Computed values

Compound  Space group  Case  Functional  Result
KNa2GaO3  Pnma  T/K = 300  r2SCAN meta-GGA  κph ∥ a 1.6 W/(m·K); κL along b 2.3 W/(m·K); lattice thermal conductivity κl in the c direction 1.4 W/(m·K)
MgB2O4  C2/c  T/K = 300  r2SCAN meta-GGA  phonon thermal conductivity (κph) 21 W/(m·K); lattice thermal conductivity κ_pure of isotopically pure material 22 W/(m·K); lattice thermal conductivity including grain-boundary scattering (100 nm grains) 14 W/(m·K); lattice contribution to the thermal diffusivity 7.5 mm²/s; isochoric heat capacity per unit volume 2.81 MJ/(m³ K); heat-capacity-weighted mean anharmonic linewidth relative to frequency (%) 0.88